{"formula": "orthorhombic tungsten aluminum selenide WAlSe₄", "sg": "Cmmm, no. 65", "xc": "r2SCAN+rVV10", "unit cell volume (Z = 2) [Å³]": 265.0}
{"formula": "tetragonal lanthanum rhodium copper germanide La₂Rh₃CuGe₄", "sg": "P4̄m2, no. 115", "xc": "DFT (r2SCAN)", "unit cell volume (10 atoms) [Å³]": 185.9, "volume per atom [Å³]": 18.59}